Simulation summary

Q: What does Stillinger-Weber (force field) give for Cd3STe2 (space group Imm2)?
A: The unit cell volume is 367.9 Å³ and the number of atoms in the cell is 12.

Task: estimate the r²SCAN+rVV10 result for AsBa4ClI2 (space group P2/m).
Answer: unit cell volume (Z = 1) 305.4 Å³